First-principles data

[DFT (r2SCAN)] NiRuSn4 (space group No. 140): D(E_F) with spin-orbit interaction = 0.41 per eV per atom
[DFT (r2SCAN)] Mg6Rh (space group Cmcm), (110) surface: surface formation energy = 0.86 J/m^2